tetragonal MgZrCu (space group I4mm); r2SCAN; mean imaginary dielectric constant ε₂ due to interband transitions at wavelengths of 800 to 2500 nm 25
Ti2IrPd5 (space group Pbam); r2SCAN; mean imaginary dielectric constant ε₂ due to interband transitions at wavelengths of 800 to 2500 nm 32